Within DFT (PBEsol), the (10-10) surface of MoN [#194] (7.4 Å film) is found to have a surface energy per unit area of 2.4 J m⁻².
The (001) surface of KPdTe [P4/nmm] was studied in r2SCAN+rVV10, where its surface energy per unit area equals 0.2 J m⁻².
Within DFT (PBE), the (001) surface of WMo₂ [#139] (9.4 Å film) (remark: doubtful: it includes the strain energy of another functional's geometry) is found to have a surface energy per unit area of 3.1 J m⁻².
Within r2SCAN meta-GGA, the (010) surface of GaAl₂P₂As [#44] (5.9 Å film) is found to have a surface energy per unit area of 1.0 J m⁻².
Within DFT (PBEsol), the (10-11) surface of Li₂SnN₂ [#164] (7.5 Å film) is found to have a surface energy per unit area of 1.3 J m⁻².
Within DFT (PBEsol), the (111) surface of Mn₃Ge [#221] (6.2 Å film) is found to have a surface energy per unit area of 2.1 J m⁻².
The (110) surface of ScAgCdAl [#216] (9.4 Å film) was studied in SevenNet-0 (machine-learned potential), where its surface energy per unit area equals 0.9 J m⁻².
Within r2SCAN meta-GGA, the (10-10) surface of HfMoSi [P-62m] is found to have a surface energy per unit area of 2.5 J m⁻².
Within r2SCAN meta-GGA, the (111) surface of RaNi₁₂B₆ [#36] (no spin) is found to have a surface energy per unit area of 1.9 J m⁻².
Within WC, the (001) surface of Ga2Al2GeO8 [C2/m] (15.2 Å film) (remark: doubtful: it includes the strain energy of another functional's geometry) is found to have a surface energy per unit area of 1.8 J m⁻².
Within rigid-ion Morse (force field), the (11-20) surface of B4 MgO (8.3 Å film) is found to have a surface energy per unit area of 1.3 J m⁻². Experimentally, MgO (Fm-3m) has a mean surface energy of 1 J/m² (298 K, in vacuum or inert gas).
The (010) surface of WMo3 [Immm] (6.7 Å film) was studied in EAM (force field), where its surface energy per unit area equals 2.3 J m⁻².